Q: What does MACE-MPA-0 (machine-learned potential) give for InSiP (R3m, No. 160)?
A: The unit-cell volume (hexagonal axes, Z = 6) is 444.6 Å³.

Task: estimate the DFT (r2SCAN) result for TaNS (P4/nmm, No. 129).
Answer: unit cell volume 76.86 Å³ and number of formula units Z 2

Task: estimate the PET-MAD-S 1.6 (machine-learned potential) result for HfTa2C3 (I4/mmm, No. 139).
Answer: unit cell volume (Z = 2) 138.0 Å³

Task: estimate the DFT (PBEsol) result for SnSi6Ge7 (C2, No. 5).
Answer: conventional cell volume (28 atoms) 619.4 Å³ and volume per atom 22.12 Å³

Task: estimate the rVV10 result for LuCoC2 (Amm2, No. 38).
Answer: unit-cell volume (8 atoms) 93.44 Å³

Q: What does DFT (r2SCAN) give for MgZnGe2O6 (R3, No. 146)?
A: The volume of the conventional unit cell (hexagonal axes) is 293.5 Å³ and the number of formula units Z is 3.

Q: What does PET-OMAD-S (machine-learned potential) give for SnGe (F-43m)?
A: The unit cell volume is 228.1 Å³ and the number of formula units Z is 4.

Task: estimate the DFT (r2SCAN) result for ThTi2H6 (R3, No. 146).
Answer: cell volume (hexagonal axes, Z = 6) 486.0 Å³

Q: What does rev-vdW-DF2 give for yttrium oxybromide (P4/nmm, No. 129)?
A: The conventional cell volume is 121.2 Å³ and the number of atoms in the cell is 6.

Task: estimate the DFT (PBE) result for Y5Pb3 (P63/mcm, No. 193).
Answer: cell volume V 474.6 Å³ and number of formula units Z 2

Q: What does HISS give for La2Au4ZnGaIn2 (C222, No. 21)?
A: The cell volume is 452.2 Å³, the number of atoms in the cell is 20 and the volume per atom is 22.61 Å³.

Q: What does DFT (PBEsol) give for SiGe (Imm2, No. 44)?
A: The conventional cell volume is 255.4 Å³, the number of atoms in the cell is 12 and the volume per atom is 21.28 Å³.